- A15 GaMo₃(221) surface [#223]: DFT-r2SCAN surface energy 3.03 J/m2
- YB₄(101) surface [#127], 6.9 Å thin film: DFT-r2SCAN surface energy 2.39 J/m2
- GaAs3 [R3m], (10-14) surface: r2SCAN+rVV10 surface energy 0.40 J/m2
- Sc6AsO12 [R-3], (14-50) surface, ending in 2 O over Sc6AsO8: DFT-r2SCAN surface energy 1.08 J/m2
- Sc₂TeS(022̄1) surface [#160]: r2SCAN+rVV10 surface energy 1.08 J/m2
- GaRu₂Lu(311) surface [#225]: DFT-r2SCAN surface energy 1.56 J/m2
- Ti₈C₂N₃(110) surface [#12], 10.2 Å thin film: DFT-PBEsol surface energy 2.66 J/m2
- SnAg₂K₂Se₄(100) surface [#13]: r2SCAN+rVV10 (remark: may be polar) surface energy 0.80 J/m2
- Al₃RuNb₂(101̄1) surface [#194]: DFT-r2SCAN surface energy 2.26 J/m2
- ZnSc₂(100) surface [#139], 8.1 Å thin film: HISS (remark: doubtful: it includes the strain energy of another functional's geometry) surface energy 1.45 J/m2
- Nb₂Ta₃(001) surface [#139]: DFT-r2SCAN surface energy 2.53 J/m2
- ZrHfO₄(102) surface [#4], ZrO termination above HfO: DFT-r2SCAN surface energy 1.51 J/m2